DFT results

r2SCAN+rVV10 predicts that CoVTe2 in P2_1/c has a volume of 22.7 Å^3/atom.

DFT-PBEsol gives Pt2Ni2CuRu3 in Fmmm (ε_biax = +2% in the (001) plane) (remark: without LO-TO splitting) a highest Γ-point phonon frequency of 257 cm-1.

DFT-HSE06 predicts that F on S's site in YAg2GaS4 in P1 (site 1a at 0.88 0.36 0.27) has a transition level ε(+/−) measured from the VBM of 1.39 eV and a transition level ε(+/−) measured down from the CBM of 0.37 eV.

r2SCAN+rVV10 with HSE06 band edges predicts that a F vacancy defect (VF) in arsenic pentafluoride in I4/m (8h position, fractional coordinates 0.07, 0.26, 0) (remark: By its imaginary polar vibration the perfect crystal would distort at 0 K, and these numbers are for the undistorted form) has a 300 K emission peak width (FWHM) for capture of a VBM hole by the 0 charge state of 1.02 eV.

DFT-r2SCAN predicts that Ag2CaSrCl6 in R3 has a lowest Γ-point phonon frequency excluding acoustic modes (imaginary reported as negative) of 48.05 cm-1, an average high-frequency dielectric constant of 3.092, a direction-averaged n(0) of 1.758 and a Δn (ne − no) of -0.003.

r2SCAN + SOC predicts that holes in the valence band of PZO in Amm2 has a (PF/τ)_max (300 K) of 15 ×10¹⁰ W/(m K² s), a (PF/τ)_max (600 K) of 40 ×10¹⁰ W/(m K² s) and a (PF/τ)_max (900 K) of 64 ×10¹⁰ W/(m K² s).

DFT-r2SCAN gives Ba2Ag3Zn4Ga in P-4m2 a C11 of 78.7 GPa, a C12 of 25.5 GPa, a C13 of 46.7 GPa, a C33 of 61.0 GPa, a C44 of 14.7 GPa and a C66 of 3.1 GPa.

DFT (LDA) predicts that AlB2PAs2 in Imm2 has a mh* (harmonic average over directions) of 0.258 m_0.

RPA+ on r2SCAN's orbitals predicts that Si hopping between interstitial positions in zinc-blende gallium antimonide (q = 0) has a migration energy Em for 3D transport of 0.45 eV.

DFT-r2SCAN gives Sc5CoGa2 in Pbam a modulus of rigidity of 43.1 GPa, an elastic modulus of 109 GPa, a Poisson ratio (ν) of 0.27, a density of 4.51 g/cm³, a bulk modulus −V(∂P/∂V) of 77.0 GPa and an AU of 0.51.

DFT-r2SCAN predicts that Pt3In2Sn2 in C2/m has a D(EF) of 0.34 per eV per atom.

DFT-r2SCAN predicts that germanium(IV) sulfide in I-42d has a calculated smallest direct band-gap energy Eg,dir of 3.14 eV.

DFT-HSE06 predicts that magnesium indium selenide in P-1 has a calculated smallest direct band-gap energy Eg,dir of 1.98 eV and a calculated band gap in the presence of spin-orbit coupling of 1.80 eV.

DFT-r2SCAN gives Co5AuS8 in F-43m a total spin magnetic moment with spin-orbit coupling of 2.01 μB per formula unit.

DFT-r2SCAN gives the (102) surface of Re6OsIr in Pmm2 a surface formation energy of 3.61 J m-2.

DFT-r2SCAN gives Sr2CuRuO6 in I4/m a bulk modulus B0 of 139 GPa.

r2SCAN+rVV10 predicts that AlTiS3 in Cm has a calculated bandgap of 0.00 eV.

DFT-r2SCAN gives PdB3 in P-3m1 a density of 6.48 g/cm³, a decomposition energy ΔEd (compound minus competing phases) of 90 meV/atom, an E_coh per atom of 5.68 eV per atom and a density of states at the Fermi level of 0.09 per eV per atom.

DFT-r2SCAN gives half-Heusler HfNiSi (T = 600 K) a cubic anharmonic force as a percentage of the harmonic force at classical thermal displacements of 16, a percent 4-phonon contribution to τ⁻¹ of heat-carrying phonons of 7 and a percent of lattice heat conduction due to interband phonon tunneling of 0.00.

G0W0 from r2SCAN predicts that C14H6N6Se in P-1 has an offset of the lowest direct bandgap above the fundamental bandgap in one-shot GW before excitonic corrections of 0.04 eV.

DFT-r2SCAN predicts that YIrIn4Ga in P4/mmm has a CIE 1976 lightness of 81, an a* of 0.00, a CIELAB b* of 2 and a C* (CIELAB color) of 2.

DFT-r2SCAN gives BaCaPd in P21/m a principal component of the electric field gradient at the barium site of -6.43 ×10²¹ V/m², an EFG asymmetry parameter η at the Ba site of 0.76, an unsigned quadrupole coupling constant (QCC) of Ba of 36.7 MHz, a highest zero-field quadrupole resonance frequency of the Ba nuclei of 20.1 MHz, a principal component of the electric field gradient at the calcium site of 2.90 ×10²¹ V/m² and an EFG asymmetry parameter η at the Ca site of 0.17.

r2SCAN with HSE06 band edges gives Mg on Y's site in Y3IrO6 in R-3 (remark: further charges may be stable) a spectral width of the emission at T = 300 K (e⁻ capture, initial q = 0) of 0.57 eV.

DFT-r2SCAN predicts that a-(SiO2)0.783(TiO2)0.159(B2O3)0.058 (remark: a learned potential made the glass) has a total dielectric constant (electronic + ionic) of 4.736.

DFT-PBEsol predicts that Sr3In3Ge2NbO14 in P321 has a mh* (harmonic average over directions) of 3.981 m_0.

r2SCAN+U+rVV10 gives the (100) surface of NH4V(NH3)O(PO4) in P21 (ending in H over H and H) a surface formation energy of 0.26 J m-2.

HSE06, of the electrons alone, at long wavelengths predicts that Ti3GeO8 in P2/m has a refractive index anisotropy (Δn) of 0.249 and an optical refractive index of 2.326.

r2SCAN+rVV10 predicts that MnVTe4 in P2/m has a net magnetization of 0.77 μB per atom.

r2SCAN + SOC predicts that CrIr8 in I4/mmm has a magnetic anisotropy constant K of -3.22 MJ/m³.

DFT-r2SCAN predicts that ordered CdSe0.4Te0.6 in I-4m2 has a lowest Γ-point phonon frequency excluding acoustic modes (imaginary reported as negative) of 29.64 cm-1, a directionally averaged lattice thermal conductivity κL at 300 K of 3.900 W/m·K, an in-plane (⊥ c) lattice thermal conductivity at 300 K of 4.169 W/m·K and a direction-averaged lattice contribution to the thermal conductivity at 300 K with every element isotopically pure of 3.943 W/m·K.

OFR2 gives Nb15Ga in Pm-3m a DOS within ~0.4 eV of EF of 1.159 states/eV per atom.

DFT-r2SCAN gives La2MgCu3Ge4 in P-4m2 a La 5d PDOS at EF (states/eV/La atom) of 0.33, a La 4f PDOS at EF (states/eV/La atom) of 0.087, a Cu 3d PDOS at EF (states/eV/Cu atom) of 0.14, a Ge 4s PDOS at EF (states/eV/Ge atom) of 0.027 and a Ge 4p PDOS at EF (states/eV/Ge atom) of 0.36.